Calculated properties

When ThGe<sub>2</sub> (space group #63) is calculated with r²SCAN, the n(Th 6d) per atom summed over filled states is 2.8, the normalized first moment of the occupied Th 6d projected density of states about E<sub>F</sub> is -2.66 eV, the n(Th 5f) per atom summed over filled states is 0.5, the normalized first moment of the occupied Th 5f projected density of states about E<sub>F</sub> is -1.71 eV, the n(Ge 4s) per atom summed over filled states is 1.4 and the normalized first moment of the occupied Ge 4s projected density of states about E<sub>F</sub> is -8.21 eV.